Na3GdBr6 [R3] by DFT-LDA (remark: another spin order may be lower) -> total magnetic moment per formula unit 7.0 μB
AgCeCu2 [P63/mmc] by PBEsol+SOC -> net moment 0.46 μB/formula unit
GaCl2F [C2/m] by r2SCAN+rVV10 -> magnetic moment 0.00 μB per formula unit
ZrGe3 [I4/mmm] by DFT (r2SCAN) -> magnetic moment per formula unit 0.00 μB